Calculated properties

DD-RSH-CAM, as a correction to r2SCAN run on CsLaTh2O6 (space group C2/m, #12), (001) surface finished: surface ionisation energy (DD-RSH-CAM) = 3.25 eV, surface DD-RSH-CAM electron affinity = -2.13 eV